crystal; symmetry; functional; result
Mo2S2Sb; P2_1/m; r²SCAN; "unit cell volume 192.0 Å³; number of atoms in the cell 10"
Ga2N2NbTi3; P3m1; r²SCAN; "volume of the conventional unit cell 105.4 Å³; number of atoms in the cell 8"
Li11GaMo6O24; P1; HSE; volume of the unit cell (Z = 1) 583.4 Å³
AgDyO2; I4_1/amd; GGA-PBE; "unit cell volume (Z = 4) 237.1 Å³; volume per atom 14.82 Å³"
Mg3O4Zn; Pm-3m; r²SCAN; cell volume V (8 atoms) 75.04 Å³
Cl12HgY4; C2/m; r2SCAN+rVV10; cell volume (68 atoms) 2158 Å³
AsCoFe; P-62m; r²SCAN; unit-cell volume (Z = 3) 112.0 Å³
K2ZrTaN6; I4/mmm; GGA-PBEsol; unit cell volume (Z = 2) 295.7 Å³
2H-ScCuO2; P63/mmc; mBEEF; "unit-cell volume 104.4 Å³; number of atoms in the cell 8"
CoCu3Y4; Pm; r²SCAN; "cell volume 169.4 Å³; number of atoms in the cell 8"
Al4Fe5; I4/mmm; r²SCAN; unit cell volume (Z = 2) 231.8 Å³
C4H3NO4S4; P2_1/c; r2SCAN+rVV10; conventional cell volume (Z = 4) 800.6 Å³
AgAlCo; P3m1; GGA-PBEsol; unit-cell volume (6 atoms) 85.05 Å³
Fe4Rh5Zn; P4/mmm; r²SCAN; "unit cell volume 133.9 Å³; number of formula units Z 1; volume per atom 13.39 Å³"
Mg2CoZn3; R-3m; r²SCAN; "unit cell volume (hexagonal axes) 266.9 Å³; number of formula units Z 3"
MnPt6Zr; P4/mmm; r²SCAN; unit cell volume (Z = 1) 125.1 Å³
Ti2CS; P63/mmc; PET-MAD-S 1.6 (machine-learned potential); "conventional cell volume 99.95 Å³; number of atoms in the cell 8"
Ca6Fe2O; Fm-3m; PET-OMat-S (machine-learned potential); "unit-cell volume 1017 Å³; number of atoms in the cell 36; volume per atom 28.25 Å³"
Nb4Ta5Ti; C2/m; r²SCAN; unit-cell volume (20 atoms) 358.6 Å³
Ga2Hf2N5Na; P6_3mc; r²SCAN; "cell volume V 244.4 Å³; number of atoms in the cell 20; volume per atom 12.22 Å³"
CdNY3; Pmmm; HSE12s; "unit-cell volume (Z = 1) 114.4 Å³; volume per atom 22.89 Å³"
Sc4Se; Cmce; SevenNet-0 (machine-learned potential); "unit cell volume (Z = 4) 482.7 Å³; volume per atom 24.14 Å³"
ZnMoN2; P63/mmc; r²SCAN; "volume of the unit cell 78.16 Å³; number of formula units Z 2"
SSe3Ti3; Cm; r2SCAN+rVV10; "volume of the unit cell 265.9 Å³; number of atoms in the cell 14; volume per atom 18.99 Å³"